Calculated properties

At the LDA level, cubic Li-V-Pt-Hg compound LiVPtHg [F-43m, no. 216] (using the LiVPtZn cell parameters) shows a Poisson's ratio (Hill average) of 0.415.

According to GGA-PBEsol, orthorhombic MoTiCN [Pmm2, no. 25] has a Poisson's ratio (Hill average) of 0.248, a longitudinal speed of sound in a polycrystal of 8.828 km/s, a transverse speed of sound in a polycrystal of 5.107 km/s and an elastic Debye temperature of 784.2 K.

According to r²SCAN, cubic Ti-Tc-Pd-Al compound TiTcPdAl [F-43m, no. 216] has a Poisson's ratio (Hill average) of 0.272, a longitudinal speed of sound in a polycrystal of 6.537 km/s, a transverse speed of sound in a polycrystal of 3.661 km/s and an elastic Debye temperature of 498.3 K.

At the GGA-PBEsol level, cubic Li6AsO5I [F-43m, no. 216] shows a Poisson's ratio (Hill average) of 0.249, a longitudinal speed of sound in a polycrystal of 5.441 km/s, a transverse speed of sound in a polycrystal of 3.145 km/s and an elastic Debye temperature of 454.4 K.